First-principles data

| compound | space group | method | result |
|---|---|---|---|
| calcium cerium thorium nitride (Ca<sub>3</sub>Ce<sub>2</sub>ThN<sub>6</sub>) | C2/m | r²SCAN | volume of the unit cell 385.9 Å³; number of atoms in the cell 24 |
| Mn<sub>2</sub>HfIn intermetallic | Fm-3m | r²SCAN | conventional cell volume 279.2 Å³; number of atoms in the cell 16 |
| rock-salt titanium(III) nitride | - | SCAN | unit cell volume 75.36 Å³; number of atoms in the cell 8 |
| RhCu2Zn4 | I4/mmm | OFR2 | unit-cell volume (Z = 2) 197.0 Å³; volume per atom 14.07 Å³ |
| barium lead aluminum oxide (Ba<sub>7</sub>PbAl<sub>16</sub>O<sub>32</sub>) | P3 | r2SCAN0 | cell volume 819.3 Å³; number of formula units Z 1; volume per atom 14.63 Å³ |
| TmHg<sub>2</sub>Zn intermetallic | Fm-3m | r²SCAN | cell volume V (Z = 4) 331.0 Å³ |
| lithium copper gallium sulfide (LiCu<sub>2</sub>GaS<sub>4</sub>) | Fmm2 | PBEsol | volume of the conventional unit cell 582.6 Å³; number of formula units Z 4; volume per atom 18.21 Å³ |
| lithium zirconium iridium boride (Li<sub>3</sub>Zr<sub>2</sub>Ir<sub>3</sub>B) | R3m | PBEsol | cell volume (hexagonal axes) 371.5 Å³; number of formula units Z 3 |
| LaSc<sub>2</sub>SbO<sub>6</sub> | R32 | MACE-MPA-0 (machine-learned potential) | unit cell volume (hexagonal axes) 402.7 Å³; number of atoms in the cell 30; volume per atom 13.42 Å³ |
| strontium zinc hydride (Sr<sub>2</sub>ZnH<sub>6</sub>) | I4/mmm | PET-MAD-S 1.6 (machine-learned potential) | cell volume 212.5 Å³; number of formula units Z 2; volume per atom 11.81 Å³ |
| CoGa<sub>2</sub> intermetallic | Fddd | MACE-MPA-0 (machine-learned potential) | unit-cell volume (Z = 16) 674.5 Å³; volume per atom 14.05 Å³ |
| lithium zinc antimonide (LiZnSb) | F-43m | r²SCAN | conventional cell volume (Z = 4) 244.2 Å³; volume per atom 20.35 Å³ |
| Li<sub>2</sub>MgSnSe<sub>2</sub>Te<sub>2</sub> | C2 | PET-OMat-S (machine-learned potential) | conventional cell volume 472.5 Å³; number of formula units Z 2; volume per atom 29.53 Å³ |
| indium gallium oxide (InGa<sub>3</sub>O<sub>6</sub>) | P6<sub>3</sub>/mcm | r²SCAN | volume of the unit cell (20 atoms) 230.2 Å³ |
| cubic caesium lead chloride | Pm-3m | PBE | volume of the unit cell 188.0 Å³; number of formula units Z 1 |
| colusite Cu<sub>13</sub>Ge<sub>3</sub>WS<sub>16</sub> | - | r²SCAN | volume of the unit cell 1178 Å³; number of atoms in the cell 66 |
| WTi3 | P2/m | EAM (force field) | unit cell volume 69.40 Å³; number of formula units Z 1 |
| RbCdAs | P-6m2 | r2SCAN+rVV10 | conventional cell volume 95.25 Å³; number of formula units Z 1 |
| Al4O5 | P-1 | r²SCAN | unit cell volume 693.4 Å³; number of atoms in the cell 72 |
| holmium monohydride (HoH) | P4<sub>2</sub>/mmc | r²SCAN | cell volume (4 atoms) 66.40 Å³; volume per atom 16.60 Å³ |
| Lu2GaAlO6 | R3 | r²SCAN | unit-cell volume (hexagonal axes) 318.0 Å³; number of formula units Z 3 |
| RbPbPaO5 | C2/c | r²SCAN | volume of the conventional unit cell (32 atoms) 610.2 Å³ |
| Nb8Mo | I4/mmm | r²SCAN | cell volume V (18 atoms) 318.9 Å³ |
| lithium digermanate (Li<sub>2</sub>Ge<sub>2</sub>O<sub>5</sub>) | Imm2 | r²SCAN | volume of the unit cell 209.9 Å³; number of atoms in the cell 18 |